DFT results

r2SCAN predicts that ordered Ba0.5Ca0.5Zn (space group Pmc21) has a nearest neighbours (Zn–Zn) of 2.53 Å, a nearest neighbours (Ca–Zn) of 3.08 Å and a nearest neighbours (Ba–Zn) of 3.49 Å.

r2SCAN predicts that Au3Pt2Mg4 (space group C2/m) has a nearest neighbours (Mg–Au) of 2.72 Å and a nearest neighbours (Mg–Pt) of 2.74 Å.

r2SCAN gives CoFe7 (space group I4/mmm) a nearest neighbours (Fe–Co) of 2.46 Å and a nearest neighbours (Fe–Fe) of 2.46 Å.

r²SCAN+U+rVV10 predicts that Mn2CsGeCl8 (space group P-3) has a nearest neighbours (Mn–Cl) of 2.29 Å, a nearest neighbours (Ge–Cl) of 2.47 Å and a nearest neighbours (Cs–Cl) of 3.67 Å.

r2SCAN gives LaNi2Ga2 (space group P4/nmm) a nearest neighbours (Ni–Ga) of 2.41 Å and a nearest neighbours (La–Ni) of 3.16 Å.

r2SCAN predicts that Rh6USi4 (space group P-6m2) has a nearest neighbours (Rh–Si) of 2.41 Å and a nearest neighbours (U–Rh) of 3.04 Å.

r2SCAN predicts that Ga2RhNi5 (space group Pbam) has a nearest neighbours (Ni–Ga) of 2.47 Å, a nearest neighbours (Ni–Ni) of 2.49 Å and a nearest neighbours (Rh–Ga) of 2.53 Å.

r2SCAN predicts that Ba3Bi2RuO9 (space group P-1) has a nearest neighbours (Ru–O) of 1.95 Å, a nearest neighbours (Bi–O) of 2.09 Å and a nearest neighbours (Ba–O) of 2.73 Å.

r2SCAN gives BaBF5 (space group Amm2) a nearest neighbours (B–F) of 1.39 Å and a nearest neighbours (Ba–F) of 2.60 Å.

r2SCAN gives Zn2GeO4 (space group R-3) a nearest neighbours (Ge–O) of 1.75 Å and a nearest neighbours (Zn–O) of 1.94 Å.

r²SCAN+U gives PuCuBa2O6 (space group I4/m) a nearest neighbours (Cu–O) of 1.96 Å, a nearest neighbours (Pu–O) of 1.97 Å and a nearest neighbours (Ba–O) of 2.89 Å.

r²SCAN+U predicts that zircon-type VCeO4 has a nearest neighbours (V–O) of 1.71 Å and a nearest neighbours (Ce–O) of 2.44 Å.

r²SCAN+rVV10 gives In6ZnSb2 (space group P-62m) a nearest neighbours (Zn–In) of 2.90 Å and a nearest neighbours (In–Sb) of 3.04 Å.

r2SCAN gives K3NbO9As2 (space group Pnma) a nearest neighbours (As–O) of 1.64 Å, a nearest neighbours (Nb–O) of 1.74 Å and a nearest neighbours (K–O) of 2.53 Å.

r2SCAN gives SrAl3Ge (space group I4mm) a nearest neighbours (Al–Ge) of 2.62 Å, a nearest neighbours (Al–Al) of 2.63 Å and a nearest neighbours (Sr–Ge) of 3.38 Å.

r2SCAN predicts that Nb6BiS8 (space group P-3) has a nearest neighbours (Nb–S) of 2.46 Å and a nearest neighbours (Bi–S) of 3.20 Å.

r2SCAN gives Ir7Rh2Y3 (space group R-3m) a nearest neighbours (Ir–Ir) of 2.62 Å, a nearest neighbours (Rh–Ir) of 2.62 Å, a nearest neighbours (Y–Ir) of 3.03 Å and a nearest neighbours (Y–Rh) of 3.04 Å.

r2SCAN gives AgMoO2(PO4) (space group P21/c) a nearest neighbours (P–O) of 1.52 Å, a nearest neighbours (Mo–O) of 1.70 Å and a nearest neighbours (Ag–O) of 2.25 Å.

r²SCAN+rVV10 gives UTlH2Br8 (space group P-1) a nearest neighbours (H–Br) of 1.45 Å, a nearest neighbours (U–Br) of 2.65 Å and a nearest neighbours (Tl–Br) of 3.26 Å.

r2SCAN gives RuMgAc2O6 (space group Fm-3m) a nearest neighbours (Ru–O) of 1.98 Å, a nearest neighbours (Mg–O) of 2.01 Å and a nearest neighbours (Ac–O) of 2.82 Å.

r2SCAN predicts that Pu2C3-type Y2C3 has a nearest neighbours (C–C) of 1.33 Å and a nearest neighbours (Y–C) of 2.51 Å.

r2SCAN predicts that UY5N6 (space group C2/m) has a nearest neighbours (U–N) of 2.33 Å and a nearest neighbours (Y–N) of 2.43 Å.

r2SCAN predicts that Sn4Pd5Sr2 (space group Fmmm) has a nearest neighbours (Pd–Sn) of 2.64 Å and a nearest neighbours (Sr–Sn) of 3.48 Å.

r2SCAN gives InCoSc4 (space group Immm) a nearest neighbours (Sc–Co) of 2.38 Å and a nearest neighbours (Sc–In) of 3.12 Å.